Computed values

compound; symmetry; method; result; observed
CdGeO3 (cadmium metagermanate); R-3c; MACE-MPA-0 (machine-learned potential); "isotropic shear modulus μ (Hill approximation) 78.91 GPa; Young's modulus (Voigt–Reuss–Hill average) 206.1 GPa; polycrystalline Poisson's ratio ν (Hill average) 0.306; longitudinal sound speed in the polycrystalline material 6.267 km/s; vt (polycrystal) 3.312 km/s; θD from elastic constants 499.3 K"; CdGeO3 (phase not stated): longitudinal speed of sound = 4.78 km/s (polycrystal, complex structure, not garnet, bulk density 5.71 g/cm3), transverse speed of sound = 2.44 km/s (polycrystal, complex structure, not garnet, bulk density 5.71 g/cm3)
Ti4WC2N3; R3m; PET-OMat-S (machine-learned potential); "isotropic shear modulus μ (Hill approximation) 152.4 GPa; Young's modulus (Voigt–Reuss–Hill average) 383.5 GPa; single-crystal elastic constant C11 449.0 GPa; single-crystal elastic constant C12 140.3 GPa; single-crystal elastic constant C13 190.0 GPa; single-crystal elastic constant C33 445.1 GPa"; -
BiInSb2Te6; Imm2; r2SCAN; "isotropic shear modulus μ (Hill approximation) 11.89 GPa; Young's modulus (Voigt–Reuss–Hill average) 32.70 GPa; polycrystalline Poisson's ratio ν (Hill average) 0.375; longitudinal sound speed in the polycrystalline material 2.951 km/s; vt (polycrystal) 1.320 km/s; θD from elastic constants 139.0 K"; -
ScIn3O6; R3; SevenNet-0 (machine-learned potential); "isotropic shear modulus μ (Hill approximation) 56.48 GPa; Young's modulus (Voigt–Reuss–Hill average) 151.2 GPa; single-crystal elastic constant C11 253.8 GPa; single-crystal elastic constant C12 139.5 GPa; single-crystal elastic constant C13 109.6 GPa; single-crystal elastic constant C33 197.0 GPa"; -